Crystal, Symmetry, Method, Result
Ca3YNP2, Immm, optPBE-vdW, unit cell volume 313.9 Å³; number of atoms in the cell 14
CaMgAg2, Fm-3m, DFT (PBEsol), unit cell volume (Z = 4) 336.2 Å³; volume per atom 21.01 Å³
LaAu2GaSi, I4mm, r2SCAN meta-GGA, unit cell volume 202.1 Å³; number of atoms in the cell 10
Li4BaN2, I41/amd, r2SCAN meta-GGA, unit cell volume (Z = 4) 415.4 Å³; volume per atom 14.83 Å³
Pt3Cu4, R3m, MEAM (force field), "unit cell volume (hexagonal axes, Z = 3) 284.4 Å³; volume per atom 13.54 Å³"
Ta2NbW5, Fmm2, DFT (PBEsol), unit cell volume 520.5 Å³; number of atoms in the cell 32
Cu2NiSn, Fm-3m, DFT (PBEsol), unit cell volume 213.7 Å³; number of formula units Z 4
Rb3Ag3Sb2, R-3m, r2SCAN meta-GGA, "unit cell volume (hexagonal axes, 24 atoms) 816.5 Å³"
ZrCuSn, F-43m, DFT (PBE), unit cell volume 242.9 Å³; number of formula units Z 4
ZrZn3, Fm-3m, PET-MAD-S 1.6 (machine-learned potential), unit cell volume (Z = 4) 255.6 Å³
MgGa2Ge, P4/mmm, MS-B86bl, unit cell volume (Z = 1) 73.93 Å³
LaTi15O24, R-3, r²SCAN+U, unit cell volume (hexagonal axes) 1363 Å³; number of formula units Z 3; volume per atom 11.36 Å³
YZrPt2, Amm2, r2SCAN meta-GGA, unit cell volume (8 atoms) 163.6 Å³
InBr3, C2/m, MACE-MPA-0+D3(BJ) (machine-learned potential), unit cell volume (16 atoms) 502.7 Å³
MoOF3 (molybdenum oxytrifluoride), Cm, r²SCAN+U+rVV10, unit cell volume 248.0 Å³; number of atoms in the cell 20
NiMn2O8, P-3, r²SCAN+U+rVV10, unit cell volume 143.1 Å³; number of formula units Z 1
K2LiYI6, Fm-3m, SevenNet-0 (machine-learned potential), unit cell volume 1698 Å³; number of atoms in the cell 40
Sc3GaN4, Pmn21, r2SCAN meta-GGA, unit cell volume 371.5 Å³; number of atoms in the cell 32
BAl3PSb3, R3m, DFT (PBEsol), "unit cell volume (hexagonal axes, Z = 3) 595.0 Å³"
Ba2CaSrTaNbO9, P3m1, r2SCAN meta-GGA, unit cell volume 229.8 Å³; number of formula units Z 1
Cu2CdPbS2Se2, Fmm2, HSE06 hybrid DFT, unit cell volume 761.2 Å³; number of atoms in the cell 32
YFeC, P4/nmm, HSE06 hybrid DFT, unit cell volume 89.16 Å³; number of atoms in the cell 6
Sc2MgH2, I4/mmm, r2SCAN meta-GGA, unit cell volume (Z = 2) 145.8 Å³; volume per atom 14.58 Å³
CaMgVI6, P312, rVV10, unit cell volume 321.7 Å³; number of atoms in the cell 9; volume per atom 35.74 Å³
CaLa2Zn, Immm, r²SCAN+D3(BJ), unit cell volume (8 atoms) 244.7 Å³; volume per atom 30.59 Å³
Mn2BiSb, P-3m1, r²SCAN+rVV10, unit cell volume (8 atoms) 179.0 Å³
InSbTe3, R3m, r²SCAN+rVV10, "unit cell volume (hexagonal axes, Z = 3) 483.3 Å³"
SnC (tin carbide), P21/m, r²SCAN+rVV10, unit cell volume (80 atoms) 1786 Å³
Ho2Ti2O5S2, I4/mmm, r2SCAN meta-GGA, unit cell volume 322.5 Å³; number of formula units Z 2
AgRh3Ni5, Fmm2, r2SCAN meta-GGA, unit cell volume 452.9 Å³; number of atoms in the cell 36
Sc6In4AlGa, I4/mmm, PET-MAD-S 1.6 (machine-learned potential), unit cell volume (24 atoms) 507.7 Å³
Hg2Cd2Te3Se, Pmm2, r²SCAN+rVV10, unit cell volume 264.6 Å³; number of formula units Z 1